Within PET-OMAD-S (machine-learned potential), Li2RhAl (space group F-43m) is found to have a unit cell volume of 208.8 Å³, a number of atoms in the cell of 16 and a volume per atom of 13.05 Å³.
Within DFT (PBEsol), copper cadmium germanium selenide (Cu2CdGeSe4) (space group Aem2) is found to have a unit cell volume of 729.2 Å³, a number of formula units Z of 4 and a volume per atom of 22.79 Å³.
Within r2SCAN meta-GGA, hexagonal close-packed osmium is found to have a volume of the unit cell (2 atoms) of 28.09 Å³.
Within r2SCAN meta-GGA, Cu5Pd5Ca2 (space group Pmmm) is found to have a unit cell volume of 194.4 Å³, a number of atoms in the cell of 12 and a volume per atom of 16.20 Å³.
Within DFT (PBEsol), gamma-germanium(IV) nitride is found to have a unit cell volume (56 atoms) of 557.7 Å³ and a volume per atom of 9.959 Å³.
Within r2SCAN meta-GGA, Fe2Ni7 (space group P-31m) is found to have a cell volume of 97.38 Å³ and a number of formula units Z of 1.
NiNbSi (space group P4/nmm) was studied in MACE-MPA-0 (machine-learned potential), where its unit-cell volume (Z = 2) equals 82.50 Å³.
ordered Hf0.5Zr0.5O2 (space group P-3m1) was studied in PBE+D3(BJ), where its volume of the conventional unit cell equals 168.1 Å³, its number of atoms in the cell equals 12 and its volume per atom equals 14.01 Å³.
Fe2SrBaO6 (space group P6_3mc) was studied in r2SCAN meta-GGA, where its unit cell volume (20 atoms) equals 250.6 Å³.
Hf9Si8N16 (space group C2/m) was studied in r2SCAN meta-GGA, where its volume of the unit cell (66 atoms) equals 825.0 Å³ and its volume per atom equals 12.50 Å³.
Sr2Y (space group R-3m) was studied in r²SCAN+SOC, where its cell volume (hexagonal axes) equals 413.8 Å³ and its number of atoms in the cell equals 9.
stannite HgCu2GeS4 (space group I-42m) was studied in r²SCANh, where its conventional cell volume (Z = 2) equals 317.3 Å³ and its volume per atom equals 19.83 Å³.